First-principles data

tetragonal MnRhPtGa (I-4m2); r²SCAN; g(EF): 0.16 per eV per atom